Q: What does r²SCAN give for an isolated P impurity in tetragonal CoFe3 in #123?
A: The phosphorus heat of solution is -0.51 eV, the enthalpy of dissolution per P atom at saturation is 0.48 eV and the ΔV per P atom is 1.0 Å3.